Computed values

[DFT (r2SCAN)] orthorhombic Bi4O4TeSe in Cmmm, No. 65: unit cell volume (20 atoms) = 390.7 Å³, volume per atom = 19.54 Å³
[DFT-PBEsol] tetragonal LiFeP in P4/nmm, No. 129: cell volume V = 77.40 Å³, number of atoms in the cell = 6
[SevenNet-l3i5 (machine-learned potential)] Na3CaLuSe4 in P-43m: conventional cell volume (9 atoms) = 276.0 Å³
[TPSS] Ti3MoW2Ge2Si in Amm2: conventional cell volume (Z = 2) = 275.5 Å³
[rigid-ion Morse (force field)] tetragonal BaSr3Zr4O12 in P-42m, No. 111: cell volume (20 atoms) = 286.5 Å³, volume per atom = 14.33 Å³
[DFT (r2SCAN)] trigonal Sr3TiSn2O9 in P-3m1, No. 164: unit-cell volume = 193.4 Å³, number of formula units Z = 1
[DFT (r2SCAN)] MgPbF6 in Fm-3m: conventional cell volume = 527.1 Å³, number of formula units Z = 4
[DFT-PBEsol] cubic Pr2NiTiO6 in Fm-3m, No. 225: cell volume V (40 atoms) = 450.2 Å³
[PET-OMat-S (machine-learned potential)] hexagonal TiSiC2 in P63mc, No. 186: cell volume V = 95.42 Å³, number of formula units Z = 2
[r²SCAN+rVV10] orthorhombic Fe3Zn3As4 in Pmm2, No. 25: cell volume (Z = 8) = 1349 Å³, volume per atom = 16.86 Å³
[r²SCAN+U] NaTi3RuV2O14 in Cm: unit-cell volume = 485.9 Å³, number of formula units Z = 2
[PET-OMat-S (machine-learned potential)] orthorhombic HfTaTi2Si4 in Pmm2, No. 25: unit cell volume (8 atoms) = 126.9 Å³
[DFT (r2SCAN)] rhombohedral MgZr30Sn18Si5 in R-3m, No. 166: conventional cell volume (hexagonal axes) = 3462 Å³, number of atoms in the cell = 162
[MACE-MPA-0 (machine-learned potential)] cubic K3InF6 in Fm-3m, No. 225: unit cell volume = 785.3 Å³, number of atoms in the cell = 40
[SevenNet-0 (machine-learned potential)] antiperovskite Ba3SnO in Pm-3m, No. 221: cell volume (Z = 1) = 168.6 Å³
[SevenNet-0 (machine-learned potential)] orthorhombic Ta6MoCo5 in Immm, No. 71 (remark: not the ground state): conventional cell volume (24 atoms) = 358.8 Å³